Calculated properties

We ran DFT (r2SCAN) on C36 Co2Ta and found that its energy above the hull (EAH) is 43 meV/atom, its atomisation energy per atom is 5.90 eV per atom, its DOS at EF is 1.24 per eV per atom, its γ_band is 8.73 mJ/(mol K²), its density is 12.86 g/cc and its formation energy with SOC is -0.099 eV per atom. When Co2Ta (α, MgZn2 type, P63/mmc) is measured, the density is 12.73 g/cm³ (X-ray density, X-ray diffraction).
We ran DFT (r2SCAN) on Fe2Ni (C2/m) and found that its energy above the hull (EAH) is 47 meV/atom, its atomisation energy per atom is 4.69 eV per atom, its DOS at EF is 0.81 per eV per atom, its γ_band is 5.70 mJ/(mol K²) and its density is 8.21 g/cc.
When MnPd4Pt2 (P1) is calculated with DFT (r2SCAN), the energy above the hull (EAH) is 54 meV/atom, the atomisation energy per atom is 4.65 eV per atom, the DOS at EF is 1.27 per eV per atom, the γ_band is 20.86 mJ/(mol K²), the density is 13.75 g/cc and the formation energy with SOC is -0.218 eV per atom.
When ScFe4B2 (Cmmm) is calculated with DFT (r2SCAN), the energy above the hull (EAH) is 99 meV/atom, the atomisation energy per atom is 5.30 eV per atom, the DOS at EF is 0.50 per eV per atom, the γ_band is 8.19 mJ/(mol K²) and the density is 6.37 g/cc.
When RuSn2Y2 (C2/m) is calculated with DFT (r2SCAN), the energy above the hull (EAH) is 15 meV/atom, the atomisation energy per atom is 4.91 eV per atom, the DOS at EF is 0.46 per eV per atom, the γ_band is 5.45 mJ/(mol K²), the density is 7.09 g/cc and the formation energy with SOC is -0.702 eV per atom.
When Ag4Mg5 (P63/mcm) is calculated with DFT (r2SCAN), the energy above the hull (EAH) is 37 meV/atom, the atomisation energy per atom is 2.38 eV per atom, the DOS at EF is 0.23 per eV per atom, the γ_band is 4.86 mJ/(mol K²) and the density is 5.45 g/cc.
When Au2MnPd (P4/mmm) is calculated with DFT (r2SCAN), the energy above the hull (EAH) is 0.0 meV/atom, the atomisation energy per atom is 3.90 eV per atom, the DOS at EF is 0.21 per eV per atom, the γ_band is 2.00 mJ/(mol K²), the density is 14.25 g/cc and the formation energy with SOC is -0.371 eV per atom.
When HfNi9Si2 (P4/mmm) is calculated with DFT (r2SCAN), the energy above the hull (EAH) is 23 meV/atom, the atomisation energy per atom is 5.23 eV per atom, the DOS at EF is 0.39 per eV per atom, the γ_band is 10.9 mJ/(mol K²), the density is 9.49 g/cc and the formation energy with SOC is -0.436 eV per atom.
When Au3Ba8Rh2 (C2/m) is calculated with DFT (r2SCAN), the energy above the hull (EAH) is 29 meV/atom, the atomisation energy per atom is 3.34 eV per atom, the DOS at EF is 0.59 per eV per atom, the γ_band is 18.1 mJ/(mol K²), the density is 5.68 g/cc and the formation energy with SOC is -0.451 eV per atom.
We ran DFT (r2SCAN) on Sr2PdAu4Sn3 (P-4m2) and found that its energy above the hull (EAH) is 62 meV/atom, its atomisation energy per atom is 3.68 eV per atom, its DOS at EF is 0.41 per eV per atom, its γ_band is 9.8 mJ/(mol K²), its density is 9.85 g/cc and its formation energy with SOC is -0.577 eV per atom.
We ran r²SCAN+rVV10 on Na2RbTe2 (P21/m) and found that its energy above the hull (EAH) is 62 meV/atom, its atomisation energy per atom is 2.64 eV per atom, its DOS at EF is 0.05 per eV per atom, its γ_band is 0.65 mJ/(mol K²), its density is 3.58 g/cc and its formation energy with SOC is -1.009 eV per atom.
We ran DFT (r2SCAN) on ThGe2 (Cmcm) and found that its energy above the hull (EAH) is 23 meV/atom, its atomisation energy per atom is 5.22 eV per atom, its DOS at EF is 0.33 per eV per atom, its γ_band is 2.34 mJ/(mol K²), its density is 8.86 g/cc and its formation energy with SOC is -0.654 eV per atom. In the lab, ThGe2 (Cmcm) shows a density of 8.64 g/cm³ (ZrSi2 type, pycnometry).
When Ge2IrLaY (C2/m) is calculated with DFT (r2SCAN), the energy above the hull (EAH) is 21 meV/atom, the atomisation energy per atom is 5.56 eV per atom, the DOS at EF is 0.51 per eV per atom, the γ_band is 6.00 mJ/(mol K²), the density is 8.14 g/cc and the formation energy with SOC is -0.967 eV per atom.
We ran DFT (r2SCAN) on Sr2Ag2Al (Fdd2) and found that its energy above the hull (EAH) is 10 meV/atom, its atomisation energy per atom is 2.87 eV per atom, its DOS at EF is 0.77 per eV per atom, its γ_band is 9.05 mJ/(mol K²) and its density is 5.06 g/cc.
When Ca3Ga2Ni7 (R-3m) is calculated with DFT (r2SCAN), the energy above the hull (EAH) is 9 meV/atom, the atomisation energy per atom is 3.99 eV per atom, the DOS at EF is 0.61 per eV per atom, the γ_band is 17.4 mJ/(mol K²) and the density is 6.20 g/cc.
We ran DFT (r2SCAN) on In2Ga2Ge (P4/mbm) and found that its energy above the hull (EAH) is 168 meV/atom, its atomisation energy per atom is 2.70 eV per atom, its DOS at EF is 0.37 per eV per atom, its γ_band is 4.35 mJ/(mol K²) and its density is 6.54 g/cc.
When Er2InNi2 (Cmmm) is calculated with DFT (r2SCAN), the energy above the hull (EAH) is 0.0 meV/atom, the DOS at EF is 0.49 per eV per atom, the γ_band is 5.80 mJ/(mol K²) and the density is 9.62 g/cc.
When Pd2Pt2Ta3 (Cmmm) is calculated with DFT (r2SCAN), the energy above the hull (EAH) is 99 meV/atom, the atomisation energy per atom is 6.71 eV per atom, the DOS at EF is 0.54 per eV per atom, the γ_band is 8.89 mJ/(mol K²), the density is 17.01 g/cc and the formation energy with SOC is -0.500 eV per atom.
We ran DFT (r2SCAN) on Ag2In (Cmcm) and found that its energy above the hull (EAH) is 5 meV/atom, its atomisation energy per atom is 2.76 eV per atom, its DOS at EF is 0.27 per eV per atom, its γ_band is 1.89 mJ/(mol K²) and its density is 9.67 g/cc.
When AuCoPa (Cmcm) is calculated with DFT (r2SCAN), the energy above the hull (EAH) is 32 meV/atom, the atomisation energy per atom is 5.22 eV per atom, the DOS at EF is 0.72 per eV per atom, the γ_band is 5.07 mJ/(mol K²), the density is 14.84 g/cc and the formation energy with SOC is -0.419 eV per atom.
When CrV3W (C2/m) is calculated with DFT (r2SCAN), the energy above the hull (EAH) is 50 meV/atom, the atomisation energy per atom is 5.08 eV per atom, the DOS at EF is 1.02 per eV per atom, the γ_band is 12.05 mJ/(mol K²), the density is 9.67 g/cc and the formation energy with SOC is 0.015 eV per atom.
We ran r²SCAN+U on Br8Pu2Rb3 (C2/m) and found that its energy above the hull (EAH) is 60 meV/atom, its DOS at EF is 0.75 per eV per atom, its γ_band is 23.0 mJ/(mol K²), its density is 3.98 g/cc and its DOS at EF with SOC is 0.74 per eV per atom.
When HfP4Sc3 (Cmmm) is calculated with DFT (r2SCAN), the energy above the hull (EAH) is 0.0 meV/atom, the atomisation energy per atom is 5.65 eV per atom, the DOS at EF is 0.20 per eV per atom, the γ_band is 3.76 mJ/(mol K²), the density is 4.91 g/cc and the formation energy with SOC is -1.654 eV per atom.
When ScSe8Y6 (Fm-3m) is calculated with r²SCAN+rVV10, the energy above the hull (EAH) is 7 meV/atom, the atomisation energy per atom is 5.56 eV per atom, the DOS at EF is 0.40 per eV per atom, the γ_band is 14.1 mJ/(mol K²) and the density is 5.43 g/cc.
When Sc4C7 (P21/c) is calculated with DFT (r2SCAN), the energy above the hull (EAH) is 33 meV/atom, the atomisation energy per atom is 6.75 eV per atom, the DOS at EF is 0.03 per eV per atom, the γ_band is 0.8 mJ/(mol K²) and the density is 3.36 g/cc.
We ran DFT (r2SCAN) on CoPTa2 (Amm2) and found that its energy above the hull (EAH) is 92 meV/atom, its atomisation energy per atom is 6.61 eV per atom, its DOS at EF is 0.80 per eV per atom, its γ_band is 7.52 mJ/(mol K²), its density is 13.2 g/cc and its formation energy with SOC is -0.604 eV per atom.
When Ti2CrAl (P4/mmm) is calculated with DFT (r2SCAN), the energy above the hull (EAH) is 54 meV/atom, the atomisation energy per atom is 4.33 eV per atom, the DOS at EF is 0.39 per eV per atom, the γ_band is 3.68 mJ/(mol K²) and the density is 4.80 g/cc.
When MoTaTi (Cm) is calculated with DFT (r2SCAN), the energy above the hull (EAH) is 34 meV/atom, the atomisation energy per atom is 6.19 eV per atom, the DOS at EF is 1.13 per eV per atom, the γ_band is 8.01 mJ/(mol K²), the density is 10.75 g/cc and the formation energy with SOC is -0.103 eV per atom.
When Cr4Ir5Zn (P4/mmm) is calculated with DFT (r2SCAN), the energy above the hull (EAH) is 17 meV/atom, the atomisation energy per atom is 5.35 eV per atom, the DOS at EF is 0.96 per eV per atom, the γ_band is 22.6 mJ/(mol K²), the density is 15.07 g/cc and the formation energy with SOC is -0.241 eV per atom.
We ran DFT (r2SCAN) on BaFeLa2N4 (Cmcm) and found that its energy above the hull (EAH) is 86 meV/atom, its atomisation energy per atom is 5.22 eV per atom, its DOS at EF is 0.08 per eV per atom, its γ_band is 1.52 mJ/(mol K²) and its density is 6.17 g/cc.
We ran DFT (r2SCAN) on CoNi2Rh9 (P4/mmm) and found that its energy above the hull (EAH) is 24 meV/atom, its atomisation energy per atom is 5.23 eV per atom, its DOS at EF is 0.90 per eV per atom, its γ_band is 25.3 mJ/(mol K²) and its density is 11.57 g/cc.
We ran DFT (r2SCAN) on AuIr3La6 (P21/m) and found that its energy above the hull (EAH) is 2 meV/atom, its atomisation energy per atom is 5.61 eV per atom, its DOS at EF is 0.61 per eV per atom, its γ_band is 14.3 mJ/(mol K²), its density is 8.91 g/cc and its formation energy with SOC is -0.754 eV per atom.